Within r2SCAN, RbTl(HF$_{2}$)$_{2}$ [No. 97] is found to have a unit-cell volume (16 atoms) of 245.0 Å³ and a volume per atom of 15.31 Å³.
barium silicide [No. 166] was studied in r2SCAN, where its unit cell volume (hexagonal axes) equals 247.3 Å³ and its number of atoms in the cell equals 9.
germanous oxide [No. 36] was studied in LDA, where its unit cell volume (16 atoms) equals 219.8 Å³.
In2AlN3 [Cmc21] was studied in SevenNet-0 (machine-learned potential), where its unit cell volume (24 atoms) equals 337.2 Å³.
Within r²SCAN+SOC, Hf$_{2}$TiRh$_{9}$ [No. 164] is found to have a unit cell volume (12 atoms) of 175.9 Å³.
SrMg$_{2}$Au$_{4}$ [No. 139] was studied in r2SCAN, where its volume of the unit cell equals 287.0 Å³ and its number of atoms in the cell equals 14.
Ti$_{6}$CuCd [No. 200] was studied in r2SCAN, where its cell volume (Z = 1) equals 132.4 Å³ and its volume per atom equals 16.55 Å³.
GaSc$_{2}$N$_{3}$ [No. 63] was studied in r2SCAN, where its cell volume equals 303.8 Å³, its number of atoms in the cell equals 24 and its volume per atom equals 12.66 Å³.
Sc$_{5}$Ge$_{3}$ [No. 193] was studied in PET-MAD (a learned potential that was trained on r²SCAN), at its own relaxed structure and not DFT's, where its unit cell volume (16 atoms) equals 320.6 Å³.
Within HSE06, Ba$_{2}$RuBiO$_{6}$ [No. 225] (remark: not the ground state) is found to have a unit cell volume of 606.0 Å³ and a number of formula units Z of 4.
In$_{4}$N$_{3}$Sb [No. 25] was studied in r2SCAN, where its unit-cell volume equals 153.3 Å³ and its number of atoms in the cell equals 8.
Within LDA, zinc-blende indium mononitride is found to have a volume of the conventional unit cell (8 atoms) of 119.8 Å³.
Within HSE06, TaPt [No. 63] is found to have a unit cell volume (Z = 4) of 132.3 Å³.
Within PBE, Zn$_{2}$STe [No. 156] is found to have a cell volume of 196.6 Å³, a number of atoms in the cell of 8 and a volume per atom of 24.57 Å³.
Within GFN1-xTB (tight binding), W2MoS4Se2 [Cm] is found to have a cell volume (18 atoms) of 318.6 Å³.
Within r2SCAN, scandium tellurate [No. 150] is found to have a unit cell volume (27 atoms) of 319.7 Å³ and a volume per atom of 11.84 Å³.
CeZn$_{2}$ [No. 74] was studied in r2SCAN, where its conventional cell volume equals 254.3 Å³, its number of formula units Z equals 4 and its volume per atom equals 21.19 Å³.
Within r²SCAN+U+rVV10, β-TiBr3 [P63/mcm] is found to have a unit cell volume of 231.8 Å³, a number of formula units Z of 2 and a volume per atom of 28.97 Å³.
Within rVV10, Mo$_{2}$W$_{2}$Se$_{7}$S [No. 8] is found to have a unit cell volume of 504.3 Å³ and a number of formula units Z of 2.
Rh$_{5}$Co$_{2}$Zn$_{5}$C$_{3}$ [No. 51] was studied in PBE, where its unit-cell volume (Z = 2) equals 357.3 Å³.
Cu$_{4}$C$_{4}$N$_{4}$SeS$_{3}$ [No. 160] was studied in r2SCAN, where its unit cell volume (hexagonal axes) equals 843.3 Å³ and its number of formula units Z equals 3.
Within r²SCAN+rVV10, VTcBr$_{6}$ [No. 146] is found to have a unit cell volume (hexagonal axes) of 641.5 Å³ and a number of atoms in the cell of 24.
Within HSE06, Nb$_{6}$Cu$_{7}$ [No. 166] is found to have a unit-cell volume (hexagonal axes) of 568.9 Å³ and a number of formula units Z of 3.
MgCdHg2S4 [P-4m2] was studied in PET-MAD-S 1.6 (machine-learned potential), where its volume of the unit cell equals 200.4 Å³ and its number of formula units Z equals 1.
Within WC, calcium difluoride [No. 225] is found to have a unit cell volume of 159.6 Å³ and a number of atoms in the cell of 12.
Within EAM (force field), Fe$_{3}$PtNi$_{3}$ [No. 160] is found to have a cell volume V (hexagonal axes, Z = 3) of 245.7 Å³.
Within r²SCAN+D3(BJ), MgAu2F8 [C2/m] is found to have a unit cell volume of 299.7 Å³ and a number of formula units Z of 2.
Within MACE-MPA-0 (machine-learned potential), TaW$_{2}$Mo [No. 10] is found to have a unit cell volume (4 atoms) of 65.95 Å³.
Within PBE, PrNi4C4 [P42/n] is found to have a unit-cell volume (Z = 2) of 191.2 Å³.
ZrCo$_{2}$B$_{2}$ [No. 139] was studied in r2SCAN, where its unit cell volume (10 atoms) equals 102.1 Å³ and its volume per atom equals 10.21 Å³.
HgHBr [No. 1] was studied in rVV10, where its volume of the conventional unit cell (6 atoms) equals 154.5 Å³.
LiInF$_{4}$ [No. 65] was studied in rev-vdW-DF2, where its volume of the unit cell (12 atoms) equals 151.5 Å³.